Simulation summary

| formula | symmetry | case | method | remark | result | experiment |
|---|---|---|---|---|---|---|
| Sr3Sn2VO9 | C2/m | - | r2SCAN+U | - | highest spin moment in any atom-centred sphere 0.78 μ_B | - |
| WSTe | - | 2D slab | optB86b-vdW | - | ionization potential 5.16 eV | - |
| orthorhombic IrGe(101)/hexagonal BeO(10-10) | - | - | r2SCAN+rVV10 with HSE06 band edges | this method failed a lab check: a barrier's change between two metals on one substrate | electron injection barrier 5.17 eV; hole injection barrier 4.43 eV | - |
| Sr3Cu4Al2 | C2/m | (110) surface, 8.0 Å film | PBEsol | - | computed band-gap energy 0.00 eV | - |
| Ta3W(111) surface | Cmmm | top layer a half layer of W, then Ta | r2SCAN | - | work function 4.45 eV | - |
| PrBO3 | Pnma | negative charge carriers (e⁻) | r2SCAN+SOC | - | Seebeck coefficient (1e+18 cm⁻³ doping, 600 K) -738 μV/K; Seebeck coefficient (1e+19 cm⁻³ doping, 600 K) -539 μV/K; Seebeck coefficient (1e+20 cm⁻³ doping, 600 K) -342 μV/K; Seebeck coefficient (1e+21 cm⁻³ doping, 600 K) -152 μV/K | - |
| Sc6MgRu5 | Immm | - | r2SCAN | - | mean Bader basin volume V_Bader of Sc 10.7 Å³; mean Bader basin volume V_Bader of Mg 7.2 Å³; mean Bader basin volume V_Bader of Ru 26.6 Å³ | - |
| Hf2InB2 | Cmmm | - | r2SCAN | - | V/N 14.8 A^3/atom | - |
| Rb2PaF7 | C2/c | - | r2SCAN shifted to the HSE06 gap+SOC | - | 589 nm refractive index for polarization 7° off the c-axis 1.54; index of refraction for b-polarized light (589 nm) 1.57; RI at 589 nm (almost normal to the bc plane) 1.57 | - |
| ZrRh2 | Pnma | - | r2SCAN | - | density of states at the Fermi level 0.53 per eV per atom | - |
| U4Ir7Be6 | Im-3m | - | r2SCAN | - | density 15.13 g/cc; E_hull (compound itself excluded from the hull) 168 meV per atom; cohesion energy 6.04 eV/atom; total DOS at the Fermi energy 0.63 per eV per atom | - |
| RbCoFeF6 | P-1 | - | r2SCAN+U | - | magnetic moment 0.00 μ_B/atom | - |
| Cd2ZnS3(132) surface | Imm2 | - | r2SCAN | - | specific surface energy 0.48 J m⁻² | - |
| MnF2 | Pca21 | - | r2SCAN+U | - | max. atomic moment 4.25 μ_B; magnetization 0.00 T; energy of the lowest non-ferromagnetic order relative to the ferromagnetic state -11 meV per magnetic atom | MnF2 (rutile, P42/mnm): ordered moment 5 μB (for Mn) |
| K3Cu(CN)4 | R3c | - | r2SCAN | signs depend on the cell's orientation | ionic contribution to the electro-optic coefficient r33 0.86 pm/V; ionic contribution to the electro-optic coefficient r13 -0.71 pm/V; ionic contribution to the electro-optic coefficient r22 1.00 pm/V; ionic contribution to the electro-optic coefficient r51 0.58 pm/V | - |
| Mg4ZnO5 | Immm | - | PET-OMAD-S (machine-learned potential) | - | minimum optical phonon frequency ω_min at the Γ point (imaginary modes negative) 143.7 1/cm; orientation-averaged phonon thermal conductivity at room temperature 15.56 W/(m K); average lattice thermal conductivity of the isotopically pure crystal at room temperature 16.18 W/(m K) | - |
| Ba2Te3O10 | C2/m | - | r2SCAN | - | density 6.05 g/cc | - |
| CdP2O6 | C2/c | at T = 300 K | r2SCAN | - | lattice thermal conductivity along [010] 1.1 W/(m K) | - |
| orthorhombic SnS(100)/cubic Si(110) interface, fit 3 | - | - | r2SCAN+rVV10 with HSE06 band edges | - | valence band offset Ev(SnS) − Ev(Si) -0.114 eV; conduction band offset Ec(SnS) − Ec(Si) -0.00113 eV | - |
| FeNi2Te4 | C2/m | - | r2SCAN | - | minimum optical phonon frequency ω_min at the Γ point (imaginary modes negative) 60.08 1/cm | - |
| Ca4SiO2 | Amm2 | - | r2SCAN | - | computed direct gap Eg^dir 0.61 eV | - |
| β-Ga2O3(100) covered by PdSi | - | - | r2SCAN with HSE06 band edges | this method failed its lab check | hole injection barrier 4.00 eV | - |
| KLiHgTe2 | I-4m2 | - | r2SCAN+rVV10 | - | heat of formation -0.85 eV/atom | - |
| Ca2Au7In | P-4m2 | - | r2SCAN | - | principal component of the electric field gradient at the calcium site 2.59 ×10²¹ V/m²; ηQ(Ca) 0.22; absolute value of the nuclear quadrupole coupling constant of calcium 2.55 MHz; frequency of the uppermost Ca NQR line 0.545 MHz; principal component of the electric field gradient at the indium site -1.36 ×10²¹ V/m²; ηQ(In) 0.00 | - |
| FeIr | Cm | - | r2SCAN | - | partial DOS of Fe 3d states at EF per eV and Fe atom 0.73; partial DOS of Ir 5d states at EF per eV and Ir atom 0.54 | - |
| LaRh2Pt | R-3m | - | r2SCAN | - | CIELAB lightness L* 82; CIELAB a* 1; CIELAB b* 3; chroma (C*ab) 3 | - |
| Cs2Cu3TiF12 | P21/c | - | r2SCAN | - | gravimetric heat capacity at constant volume (298 K) 0.526 kJ/(kg K) | - |
| KVCl6 | F-43m | - | HSE06 | - | heat of formation -1.29 eV/atom | - |
| VNi6Pt2 | C2/m | - | r2SCAN | metallic, and in good metals electrons carry most of the heat | bulk-to-shear modulus ratio 2.26; vl 5.41 km/s; speed of sound (transverse waves) 2.86 km/s; mean sound velocity vm 3.19 km/s; Debye temperature 417 K; minimum phonon thermal conductivity 1.2 W/(m K) | - |
| Tl3Tm3PaS8 | R-3m | - | r2SCAN+rVV10 | - | me* 1.70 m0 | - |
| La8Zn2Al | C2/m | - | r2SCAN | - | mean Bader effective charge QB of La 0.62 e; mean Bader effective charge QB of Zn -1.60 e; mean Bader effective charge QB of Al -1.73 e | - |
| ScInSe3 | Cmc21 | - | r2SCAN+rVV10 | - | mh* along b 0.27 m0; hole mass parallel to the c-axis 1.9 m0; hole eff. mass (a direction) 2.0 m0 | - |